crystal & theory & remark & Schottky barrier height for electrons [eV] & Schottky barrier height for holes [eV] \\
\hline
PtAl2 on InP(001) & r2SCAN with HSE06 band edges & this method failed its lab check & 0.55 & 0.78 \\
NiZn on top of 6H-SiC(000-1) & r2SCAN with HSE06 band edges & this method failed its lab check & 0.87 & 2.04 \\
ScAl3(110) [Pm-3m]/InGaP2(100) [P-4m2] [zincblende (110)] interface & r2SCAN+rVV10 with HSE06 band edges & this method failed a lab check: a barrier's change between two metals on one substrate & 1.01 & 0.77 \\
Fe3C(010) [Pnma]/B6O(10-11) [R-3m] interface & r2SCAN+rVV10 with HSE06 band edges & this method failed a lab check: a barrier's change between two metals on one substrate & 0.911 & 1.89 \\